Computed values

| crystal | space group | case | method | remark | result |
|---|---|---|---|---|---|
| Cu3Pd4Sb2 | C2/m | - | DFT-r2SCAN | metallic, and in good metals electrons carry most of the heat | bulk over shear modulus 4.15; longitudinal sound speed 4.30 km/s; transverse sound speed 1.84 km/s; mean sound speed 2.07 km/s; Debye temperature 249 K; minimum lattice thermal conductivity 0.72 W/(m K) |
| V2NiTe6 | C2/m | - | r2SCAN+rVV10 | - | elastic constant (C11) 40.6 GPa; elastic constant (C12) 16.5 GPa; elastic constant (C13) 22.0 GPa; elastic constant (C22) 89.1 GPa; elastic constant (C23) 25.3 GPa; elastic constant (C33) 84.5 GPa |
| YbAgO2 | R-3m | - | DFT-r2SCAN | - | mean on site force constant (Ag) 129 N/m; mean on site force constant (Yb) 233 N/m; mean on site force constant (O) 179 N/m |
| Ir2MnSe4 | Fd-3m | - | r2SCAN, Reuss's bound at 300 K | - | Reuss bulk modulus at 300 K by r2SCAN 92.0 GPa |
| CuSeCl | Cmce | - | r2SCAN+rVV10 | - | nearest neighbours (Cu–Cl) 2.29 Å; nearest neighbours (Se–Se) 2.33 Å |
| NaNpO5C | Pmn21 | - | r2SCAN+U | - | site moments (Np) 1.56 μB |
| CdGeN2 | I-42d | antimony at the germanium position, μ_i fixed by the host's decomposition phases | r2SCAN with HSE06 band edges | further charges may be stable | formation energy with Fermi level at valence band top (charge 0) 1.92 eV |
| ScTa2S6 | C2/m | - | r2SCAN+rVV10 | - | formation energy -1.4 eV per atom |
| CdAgNaSeS | P3m1 | - | DFT-r2SCAN | - | volume 23 Å³ per atom |
| NbAgF6 | P-31c | - | DFT-r2SCAN | - | formation energy -2.9 eV per atom |
| InAu4Ti3 | P4/mmm | - | DFT-r2SCAN | - | states at Fermi level with spin-orbit coupling 0.63 per eV per atom |
| CaMn2SbO4 | C2/c | - | r2SCAN+U | - | bulk modulus 116 GPa |
| Os2Rb3Br9 | P63/mmc | 189Os Mössbauer spectrum | r2SCAN+rVV10 | - | isomer shift against a source of ¹⁸⁹Ir (Os) 1.70 mm/s |
| Np2CdLiO8 | Cmm2 | - | r2SCAN+U | - | volume 13 Å³ per atom |
| Ga4GeSb2Te | I-4 | temperature: 300, grain: 20 | DFT-HSE06 | - | lattice thermal conductivity along c at 300 K by the Boltzmann equation in HSE06 11.31 W/(m K) |
| hexagonal C (0001)/cubic CaSe (100) interface | - | - | r2SCAN+rVV10 | - | shortest distance across 3.70 Å; interface dipole -0.253 eV |
| Ta2HgRa3O9 | P-3m1 | - | DFT-r2SCAN | - | energy above hull 0.0 meV/atom; cohesive energy 5.92 eV/atom; density 10 g/cm³; formation energy with spin-orbit coupling -2.825 eV/atom |
| TaFeNiAl | F-43m | - | DFT-r2SCAN | - | nearest neighbours (Fe–Al) 2.58 Å; nearest neighbours (Ta–Fe) 2.58 Å; nearest neighbours (Ta–Ni) 2.58 Å |
| PuFeF5 | C2/c | - | r2SCAN+U shifted to the HSE06 gap | - | refractive index at 589 nm (along b) 1.51; refractive index at 589 nm (at 4° from c) 1.52; refractive index at 589 nm (nearly perpendicular to the bc plane) 1.54 |
| Cd6S2SeTe3 | Cm | (001)-plane biaxial strain: +2% | HSEsol | - | calculated smallest direct gap 1.115 eV |
| BiGa2Mg4 | I-4m2 | - | DFT-r2SCAN | - | states at the Fermi level per eV per atom of its element (Ga 4s) 0.049; states at the Fermi level per eV per atom of its element (Ga 4p) 0.33; states at the Fermi level per eV per atom of its element (Bi 6s) 0.026; states at the Fermi level per eV per atom of its element (Bi 6p) 0.13 |
| In7CsS9 | Pmmn | - | r2SCAN+rVV10 | - | vibrational free energy (50 K) 32 meV/atom; vibrational free energy (100 K) 26 meV/atom; vibrational free energy (200 K) 5 meV/atom; vibrational free energy (298 K) -27 meV/atom; vibrational free energy (600 K) -167 meV/atom; vibrational free energy (1000 K) -412 meV/atom |
| LiSi2N3 | Cmc21 | silicon-on-lithium antisite, at the allowed chemical potentials that minimize its formation energy | r2SCAN with HSE06 band edges | - | formation energy with Fermi level at valence band top (charge -3) 20.02 eV |
| CoFeMn2 | P4/nmm | - | DFT-r2SCAN | - | volume 13 Å³ per atom |